Crystal & Space group & Functional & Unit-cell volume (Z = 2) [Å³] \\
\hline
KCu$_{3}$V$_{4}$O$_{12}$ & Im-3, no. 204 & r2SCAN & 384.0 \\